First-principles data

Calculations on HgCd2SeS2 (space group Cmc21) with HSE06+D3 yield a magnetic moment of 0.00 μB per formula unit.
Calculations on VMn5Ga4 (space group P4/mmm) with DFT-PBEsol yield a magnetic moment of 8.11 μB per formula unit.
With DFT (r2SCAN), we obtain for Ni5Ir (space group C2/m) a magnetic moment of 4.84 μB/formula unit.
With hybrid DFT (HSE06), we obtain for BaSr2Be2O3Te2 (space group R32) a total magnetic moment per formula unit of 0.00 μB.
With DFT (LDA), we obtain for EuCd2As2 (space group P-3m1) a total spin moment of 6.95 μB per formula unit.
Calculations on BaCuCrAs2 (space group I-4m2) with HISS yield a net moment per formula unit of 3.0 μB.
Calculations on Th2Ni3S2 (space group P21/m) with DFT (r2SCAN) yield a magnetic moment per formula unit of 0.00 μB.
Calculations on BaLuCuS3 (space group Cmcm) with DFT (r2SCAN) yield a total magnetic moment per formula unit of 0.00 μB.
Calculations on CoGaSn2 (space group Cmce) with DFT-PBE yield a net moment per formula unit of 0.00 μB.
With DFT (r2SCAN), we obtain for geikielite (MgTiO3) (space group R-3) a total magnetic moment of 0.00 μB per formula unit.
With rev-vdW-DF2, we obtain for SbOF3 (space group P-1) a net magnetic moment of 0.00 μB per formula unit.
Calculations on Hf2NbCo4RhB2 (space group P4/mbm) with DFT (r2SCAN) yield a net moment of 3.79 μB/formula unit.
Calculations on Sr4CdO5 (space group R-3m) with DFT (r2SCAN) yield a total magnetic moment per formula unit of 0.00 μB.
With r²SCANh, we obtain for Zn8Al7GeSiP7S8 (space group R3m) a net magnetic moment of 0.00 μB/formula unit.
With MS2, we obtain for NbCo2Sn (space group Fm-3m) a magnetic moment of 2.98 μB/formula unit.
Calculations on Ti3SiB4 (space group P-6m2) with DFT (r2SCAN) yield a net magnetic moment of 0.00 μB per formula unit.
Calculations on SrGeB2Se6 (space group P1) with HSEsol yield a net magnetic moment of 0.00 μB per formula unit.
With MS0, we obtain for ScTi4Mg5 (space group P4/mmm) (remark: another spin order may be lower) a magnetic moment of 4.94 μB/formula unit.
With r²SCAN+rVV10, we obtain for SnTeS4 (space group P-3m1) a total magnetic moment of 0.00 μB per formula unit.
With r²SCAN+rVV10, we obtain for MnNi3Ga2 (space group P-3m1) (remark: other calculations of this phase find no net moment) a total spin moment of 4.59 μB per formula unit.
Calculations on SiSe (space group Pnma) with r²SCAN+rVV10 yield a magnetic moment of 0.00 μB per formula unit.
Calculations on TiVMn2S8 (space group P-1) with hybrid DFT (HSE06) (remark: another spin order may be lower) yield a net moment of 7.00 μB/formula unit.
Calculations on CaVMnP2 (space group I-4m2) with rVV10 (remark: doubtful: it relaxed to a cell whose proportions differ from the given one's by over 8%) yield a total spin moment per formula unit of 1.46 μB.
With hybrid DFT (HSE06), we obtain for NiCoO3 (space group R3) a net moment per formula unit of 1.0 μB.